We ran r2SCAN with HSE06 band edges on an oxygen self-interstitial in strontium selenite in P2<sub>1</sub>/m and found that its E<sub>CBM</sub> - E(2+/+) is 4.56 eV, its E(+/0) - E<sub>VBM</sub> is 0.72 eV, its E<sub>CBM</sub> - E(+/0) is 4.43 eV, its E(-/2-) - E<sub>VBM</sub> is 3.43 eV and its E<sub>CBM</sub> - E(-/2-) is 1.72 eV. We ran r2SCAN with HSE06 band edges on a magnesium-for-indium substitution in wolframite-type indium vanadate in P2/c and found that its E<sub>CBM</sub> - E(+/-) is 2.51 eV.